Calculated properties

Within r2SCAN meta-GGA, RhNiMnGe (space group #119) is found to have a Mn local moment of 3.71 μB, a Ni local moment of 0.44 μB, a Rh local moment of 0.25 μB and a Ge local moment of -0.05 μB.
BiSnSc4N (space group #63) was studied in r2SCAN meta-GGA, where its Sn local moment equals -0.05 μB, its Bi local moment equals -0.04 μB and its N local moment equals -0.05 μB.
Within r2SCAN meta-GGA, RhNa6F12 (space group #2) is found to have a Rh local moment of 0.89 μB.
Within r²SCAN+rVV10, CePuPBr2 (space group P3m1) is found to have a Ce local moment of -0.93 μB, a Pu local moment of 4.93 μB and a P local moment of -0.05 μB.
FeNi12Cu3 (space group P4/mmm) was studied in r2SCAN meta-GGA, where its Fe local moment equals 3.13 μB.
AmCoCu2Ba2O7 (space group #47) was studied in r²SCAN+U, where its Cu local moment equals -0.15 μB, its Co local moment equals 2.00 μB and its Am local moment equals 5.20 μB.
Within r2SCAN meta-GGA, CePdAs (space group P63/mmc) is found to have a Ce local moment of 1.01 μB and a Pd local moment of -0.03 μB.
Within r²SCAN+U+rVV10, MnNa5I8 (space group #65) is found to have a Mn local moment of 4.34 μB.
V4AlSe8 (space group #216) was studied in r2SCAN meta-GGA, where its V local moment equals 1.28 μB.
Within r²SCAN+U, NpMnCa2O6 (space group #148) is found to have a Mn local moment of 4.05 μB, a Np local moment of 1.40 μB and an O local moment of -0.05 μB.
Within r²SCAN+U, AlNiLa2O6 (space group #12) is found to have a Ni local moment of 1.03 μB.
AmGa4La3O12 (space group #6) was studied in r2SCAN meta-GGA, where its Am local moment equals 5.47 μB.